DFT results

When MnMoI6 (manganese molybdenum iodide) (R3) is calculated with r2SCAN+U+rVV10, the largest atomic moment is 4.46 μB, the magnetisation is 0.29 T, the size of the spin polarisation at Fermi level is 100 % and the lead of parallel spins over the best other order is 25 meV per magnetic atom.
When AgCd2GaS4 (Pmn21) is calculated with HSE, the formation energy is -0.71 eV per atom.
When SrCd3O4 (strontium cadmium oxide) (Pm-3m) is calculated with GGA-PBEsol, the bulk modulus is 126 GPa.
When Ge (+0.75% biaxial strain in the (001) plane) is calculated with PW91, the energy relative to the unstrained cell is 0.931 meV/atom and the mean in-plane stress, positive in tension is 0.820 GPa.